With r²SCAN, we obtain for YCr₂O₆ (space group P3̄1m) a Curie temp. of 641 K, a T_MFA of 1020 K, a Weiss temperature of 1020 K and a width of the magnon spectrum of 689 meV.